DFT results

At the r²SCAN level, LaPt3Al2 (space group Cmcm) shows a unit cell volume of 453.1 Å³ and a number of formula units Z of 4.
According to r2SCAN+D3(BJ), C3N2H4I (space group C2/m) has a unit cell volume (40 atoms) of 501.1 Å³.
At the r²SCAN level, Cu2HgIn2S2Se3 (space group Cm, #8) shows a unit cell volume (20 atoms) of 480.9 Å³.
At the revPBE+D3 level, Mn3B4 (space group Immm) shows a unit cell volume of 107.7 Å³ and a number of formula units Z of 2.
According to r²SCAN, Cs2F6KTl (space group Fm-3m, #225) has a unit cell volume of 829.2 Å³, a number of atoms in the cell of 40 and a volume per atom of 20.73 Å³.
According to r²SCAN, Na2AlWO5F (space group Imma) has a unit cell volume (40 atoms) of 493.6 Å³.
At the TPSS level, AlSc3 (space group Pm-3m, #221) shows a unit cell volume (4 atoms) of 84.99 Å³.
At the revTPSS level, nickel monoboride (space group Cmcm, #63) shows a unit cell volume (8 atoms) of 62.56 Å³.
According to PET-OMAD-S+D3(BJ) (machine-learned potential), Bi2SSb2Se4Te (space group Pm, #6) has a unit cell volume of 261.6 Å³, a number of formula units Z of 1 and a volume per atom of 26.16 Å³.
At the HSE06 level, CuHf (space group Pmma, #51) shows a unit cell volume (Z = 2) of 68.17 Å³.
At the r2SCAN+rVV10 level, AlBi3K6 (space group P2_1/m, #11) shows a unit cell volume (20 atoms) of 759.0 Å³.
At the r²SCAN level, BiO3Y3 (space group C2/m, #12) shows a unit cell volume of 527.5 Å³ and a number of atoms in the cell of 28.
According to PBEsol, Ge2Pd2U (space group I4/mmm, #139) has a unit cell volume of 175.1 Å³ and a number of atoms in the cell of 10.
According to r²SCAN, B4CoEr (space group Cmmm, #65) has a unit cell volume of 222.5 Å³, a number of formula units Z of 4 and a volume per atom of 9.270 Å³.
At the r²SCAN level, AlSb (space group F-43m) shows a unit cell volume of 235.0 Å³ and a number of atoms in the cell of 8.
At the MACE-MPA-0 (machine-learned potential) level, Ni3Pb4 (space group C2/m, #12) shows a unit cell volume of 290.8 Å³ and a number of atoms in the cell of 14.
According to SevenNet-l3i5 (machine-learned potential), GeSeSn4Te4 (space group R3m, #160) has a unit cell volume (hexagonal axes) of 938.1 Å³ and a number of formula units Z of 3.
At the r²SCAN level, Mg2PtH (space group I4/mcm) shows a unit cell volume of 227.5 Å³ and a number of atoms in the cell of 16.
According to r²SCAN, Ge2Si4VW2 (space group C2/m, #12) has a unit cell volume (18 atoms) of 246.8 Å³.
At the HSE06 level, iron monosilicide (space group P6/mmm, #191) (remark: doubtful) shows a unit cell volume of 82.82 Å³, a number of formula units Z of 3 and a volume per atom of 13.80 Å³.
According to PBEsol, Hg2S5SnZn2 (space group Imm2, #44) has a unit cell volume (20 atoms) of 468.7 Å³.
According to PBE, K2SeO3 (space group P-3m1) has a unit cell volume (Z = 2) of 243.5 Å³.
At the SevenNet-l3i5 (machine-learned potential) level, AlCuF5 (space group Immm, #71) shows a unit cell volume (Z = 2) of 165.2 Å³ and a volume per atom of 11.80 Å³.
At the PBEsol level, silver sulfide (space group Cmcm, #63) shows a unit cell volume of 232.6 Å³, a number of formula units Z of 4 and a volume per atom of 19.39 Å³.